Simulation summary

Compound & Symmetry & Case & Theory & avg. distance from Mo to its 12 NNs [Å] & avg. distance from Nb to its 12 NNs [Å] \\
\hline
NbMoIr$_2$Co$_4$ & Pm, #6 & superlattice period 1 + 1 & DFT-r2SCAN & 2.628 & 2.639 \\